Simulation summary

Ni$_2$FeGaN (P4/mmm); DFT (LDA); net moment 1.83 μB/formula unit
Na$_2$FeO$_2$ (P$\bar{3}$m1); DFT-PBEsol (remark: not the ground state); total spin moment 4.64 μB per formula unit
Sr2CuSbO6 (Fm-3m); DFT-r2SCAN; magnetic moment 0.00 μB/formula unit
Ba2MgAu3 (Pmmn); DFT-r2SCAN; net magnetic moment 0.00 μB per formula unit
Be$_3$TeSe$_2$ (Cmc2$_1$); r2SCAN+rVV10; net magnetic moment per f.u. 0.00 Bohr magnetons
copper iodate (Cu(IO$_3$)$_2$) (P2$_1$/m); r2SCAN+rVV10 (remark: the magnetic order is undecided); total spin moment 1.00 μB per formula unit
La$_3$PbO (Pm$\bar{3}$m); r2SCAN+rVV10; total spin moment 0.00 μB/formula unit
Li$_4$CrF$_6$ (Cmmm); r2SCAN+U; net moment per formula unit 0.00 μB
TaMn$_2$Ge (Fm$\bar{3}$m); DFT (LDA) (remark: another spin order may be lower); total magnetic moment per formula unit 0.95 μB
TlCrSe2 (P-3m1); DFT-r2SCAN (remark: the magnetic order is undecided); total spin moment 0.00 μB/formula unit
Nb$_2$Mn$_2$Co$_4$Sb$_3$As (C2); DFT-r2SCAN; magnetic moment 8.00 μB per formula unit
BaGeO3 (P-1); DFT-r2SCAN; total magnetic moment 0.00 μB per formula unit